DFT results

| formula | space group | functional | real part of the dielectric constant at a wavelength of 633 nm | imaginary permittivity ε″ at 633 nm |
|---|---|---|---|---|
| ScIrGaAl4 | P4/mmm | r2SCAN | 4.8 | 19 |